First-principles data

hausmannite (Mn$_{3}$O$_{4}$), based on the r²SCAN + U crystal structure / r2SCAN with its own U and V / spin moment of Mn: 4.12 μB [experiment: ordered moment 4.34 μB (hausmannite, for Mn, 4.7 K, tetrahedral A site)]
CdI2-type MnI$_{2}$ / B3LYP (remark: it relaxed far from the starting structure) / spin moment of Mn: 4.61 μB [experiment: ordered moment 4.6 μB (hexagonal, for Mn, neutron diffraction)]